tetragonal MgGeP2 (001)/cubic CdS (100) heterojunction | r2SCAN+rVV10 with dielectric-dependent hybrid r2SCAN band edges (remark: not checked against measurements) | valence band offset E_v(film) − E_v(substrate) 0.65 eV | conduction band offset E_c(film) − E_c(substrate) 0.31 eV
AgLaBaSe2S (space group Cmcm) | r2SCAN+rVV10 | principal component of the electric field gradient at the silver site -1.85 ×10²¹ V/m² | η of the EFG at Ag 0.61 | principal component of the electric field gradient at the barium site -2.09 ×10²¹ V/m² | η of the EFG at Ba 0.08 | Ba quadrupolar coupling magnitude 11.9 MHz | highest zero-field quadrupole resonance frequency of the Ba nuclei 5.97 MHz
LaRhZnGe2 (lanthanum rhodium zinc germanide) (space group I-4m2) | r²SCAN | ⟨ε_2^inter⟩ (800–2500 nm) 28
Zr-Ru-Zn compound Zr2RuZn (space group P4/mmm) | r²SCAN | heat of formation -0.49 eV atom⁻¹